Calculated properties

crystal  symmetry  case  theory  remark  result  observed
orthorhombic TiNbMo6  Amm2  neutral Mo vacancy (V_Mo) (site 4 of 4), 32-atom simulation cell  r2SCAN  -  near-Fermi-level density of states (DOS, window half-width ≈ 0.4 eV) 0.704 states/eV per atom  -
cubic SrCa3O4  Pm-3m  -  HSE06+BSE  -  real part of the complex refractive index at 589 nm with excitonic effects 2.018  -
rhombohedral HfSnPtSe6  R3  biaxially strained by +2.4% in the (0001) plane  r2SCAN+D3(BJ)  -  lowest optical-branch frequency at the BZ center (negative for an imaginary mode) 39.49 cm⁻¹  -
orthorhombic BaLa3Mn4O12  Pmm2  -  r2SCAN+U  -  number of 3d electrons per manganese atom in filled states 4.9; manganese 3d band centre (filled states only, Fermi level at zero) -4.47 eV; number of 2p electrons per oxygen atom in filled states 5.0; oxygen 2p band centre (filled states only, Fermi level at zero) -3.82 eV  -
SrCd2F6  P-31m  -  LDA (VWN)  -  calculated band-gap energy 3.79 eV  -
Pt2Ge contact on Cd2SeTe(001)  -  -  r2SCAN with HSE06 band edges  this method failed a lab check: a barrier's change between two contacts on one III–V crystal; this method failed a lab check: a barrier's change between two nitrides or other such compounds on Si or Ge  Schottky barrier height for electrons 0.0818 eV; Schottky barrier height for holes 1.01 eV  -
beta-Si3N4  P6_3/m  N vacancy (V_N), 2c position, (x, y, z) = (1/3, 2/3, 0.25)  DD-RSH-CAM  further charges may be stable  E_ZPL (hole capture, initial charge 0) 3.59 eV; Franck–Condon shift for hole capture at charge 0 1.11 eV; average vibrational quantum for hole capture by a center of charge 0 78 meV; lower bound on the electron–phonon coupling strength (Huang–Rhys S) for hole capture at defect charge 0 14.3; classical activation energy for non-radiative capture of a hole by the defect with charge 0 1.37 eV; photoluminescence peak energy for radiative recombination of a valence-band hole with the defect in charge state 0 2.47 eV  -
cubic CeAu2Cd  Fm-3m  -  WC  -  near-Fermi-level density of states (DOS, window half-width ≈ 0.2 eV) 1.863 states/eV per atom; mean Fermi velocity ⟨vF⟩ 2.160 10⁵ m/s; spin polarization near EF 46.30 %; highest spin moment of any atom 0.478 Bohr magnetons  -
HfSSe  P-3m1  random alloy  r2SCAN+rVV10  -  mixing enthalpy 2.9 meV/atom; interaction parameter of mixing Ω_mix 0.018 eV per shared site; crystal density 6.70 g/cm³; excess volume relative to Vegard's law 0.6 %  -
TbWC2  Pnma  -  r2SCAN  -  400–700 nm absorption cross section per volume of a sphere in water in the small-particle limit 14 μm²/μm³; 700–1350 nm absorption cross section per volume of a sphere in water in the small-particle limit 6.7 μm²/μm³  -
La2Co3  Immm  -  r2SCAN  -  intraband plasma frequency 2.54 eV; √⟨v_F²⟩ 2.91 ×10⁵ m/s; resistivity–mean free path product (ρλ) 24.4 ×10⁻¹⁶ Ω m²; smallest intraband plasma frequency 2.07 eV; largest principal value of ωp 2.88 eV; product of bulk resistivity and mean free path (ρ0λ) along the optimal axis 19.7 ×10⁻¹⁶ Ω m²  -
triclinic C10H15ClN4O2S  P-1  -  r2SCAN+rVV10  -  energy offset between the first and second valence bands 0.00 eV  -
orthorhombic Cs5SnBi2P  Pnma  -  HSE06  -  calculated minimum direct band gap 0.88 eV; calculated band gap including spin-orbit coupling 0.70 eV  -
monoclinic Ge2STe3  Cm  biaxially strained by +1.6% in the (001) plane  rVV10  doubtful: it relaxed to a cell whose proportions differ from the given one's by over 8%  atomic volume 33.6 Å^3/atom  -
Na2MnSnCl6  R3  -  r2SCAN+U+rVV10 shifted to the HSE06 gap  -  lowest photon energy with direct absorption coefficient α_dir ≥ 1 μm⁻¹ 4.33 eV; calculated offset of the absorption onset above the band gap 0.11 eV; lowest photon energy with direct absorption coefficient α_dir ≥ 10 μm⁻¹ 4.40 eV; direct optical absorption coefficient α at λ = 589 nm 0.00 per μm; ideal solar cell efficiency η (thickness L = 0.5 μm, direct absorption) 0.0 %  -
monoclinic Sr2PtGaN  P2_1/m  -  r2SCAN  -  bulk modulus B 51 GPa  -
tetragonal Ag3BiO3  I4_1  O vacancy (V_O), 8b site (0.04, 0.91, 0.66)  r2SCAN with HSE06 band edges  further charges may be stable  zero-phonon transition energy for electron capture by the q = +1 defect 1.55 eV; Franck–Condon shift for electron capture at charge +1 0.33 eV; mean phonon energy Eph for capture of an electron by the +1 charge state 37 meV; classical electron capture barrier ΔEb (initial charge +1) 1.13 eV; emission maximum assuming radiative electron capture by a center of charge +1 1.22 eV; emission linewidth at 300 K for electron capture by the +1 charge state 0.33 eV  -
YF3(001)/In(101) interface  -  -  r2SCAN+rVV10  -  equilibrium interface separation deq 2.47 Å  -
AgInGeTe4  I-4  Pr on Ag's site  r2SCAN+rVV10 with HSE06 band edges  further charges may be stable  PL band width W(300 K) for hole capture by the +1 state 0.31 eV  -
tetragonal SrCaSO  I4_1md  -  vdW-DF-C09  -  atomic volume 20.3 Å^3/atom  -
trigonal YF3  P-3c1  conduction-band electrons  HSE06 with spin–orbit coupling  The electrons are so heavy that they may hop rather than move in bands, which the calculation assumes  max. power factor/τ (T = 300 K) 15 ×10¹⁰ W/(m K² s); max. power factor/τ (T = 600 K) 16 ×10¹⁰ W/(m K² s); max. power factor/τ (T = 900 K) 16 ×10¹⁰ W/(m K² s)  -
tetragonal Mg2ZrFeRh4  P4/mmm  -  r2SCAN  metallic, and in good metals electrons carry most of the heat  B/G ratio 2.03; longitudinal wave speed cL 5.73 km s⁻¹; shear sound velocity 3.12 km s⁻¹; average sound velocity 3.48 km s⁻¹; characteristic Debye temperature Θ 421 K; κph,min 1.1 W m⁻¹ K⁻¹  -
rhombohedral CsZr2(PO4)3  R-3c  -  r2SCAN  -  rigidity modulus 53.1 GPa; Young's modulus (Y) 138 GPa; Poisson's ratio ν 0.30; crystal density 3.70 g/cm³; incompressibility K 109 GPa; Ranganathan–Ostoja-Starzewski anisotropy index 1.1  density 3.72 g/cm³ (single crystal, directly measured density)
monoclinic Na2MgPuS4  P2/m  -  r2SCAN  -  dNN(Mg–S) 2.64 Å; dNN(Pu–S) 2.65 Å; dNN(Na–S) 2.87 Å  -
tetragonal SnBi  I-4m2  -  r2SCAN+rVV10  -  number of 5s electrons per tin atom in filled states 1.7; tin 5s band centre (filled states only, Fermi level at zero) -6.74 eV; number of 5p electrons per tin atom in filled states 2.3; tin 5p band centre (filled states only, Fermi level at zero) -2.94 eV; number of 6s electrons per bismuth atom in filled states 1.8; bismuth 6s band centre (filled states only, Fermi level at zero) -10.89 eV  -
triclinic Cu2ZnSiSe2S2  P1  -  an optimally tuned hybrid (PBE-based, with a spin-orbit correction)  -  calculated optimally tuned hybrid-functional separation between the lowest direct gap and the fundamental gap 0.00 eV  -
NiPtAl2  Fm-3m  (211) surface, no spin  r2SCAN  -  surface energy γ 1.72 J/m^2  -
tetragonal Ni4AuAl5  P4/mmm  -  r2SCAN  -  interband part of Im ε(ω) at a photon energy of 0.5 eV 35; interband part of Im ε(ω) at a photon energy of 0.75 eV 9.1; interband part of Im ε(ω) at a photon energy of 1 eV 4.2; interband part of Im ε(ω) at a photon energy of 1.25 eV 4.3; interband part of Im ε(ω) at a photon energy of 1.5 eV 5.8; interband part of Im ε(ω) at a photon energy of 2 eV 17  -
RbScHBP2O9  P-1  -  HSE06  -  calculated minimum direct band gap 7.08 eV; calculated band gap including spin-orbit coupling 7.06 eV  -
orthorhombic Bi3SiS6  Cmc2_1  -  r2SCAN+rVV10  -  ρλ product along the least favorable axis 60.2 ×10⁻¹⁶ Ω m²  -
Y3Ni4Ga4  Immm  -  r2SCAN  -  real part of the dielectric constant at a wavelength of 633 nm -8.4; absorptive part ε2 of the complex permittivity for 633 nm light 14  -
Fe2CuAl3  -  (110)-oriented film, ~8 Å thick  r2SCAN  -  magnetization M 0.76 μB per atom  -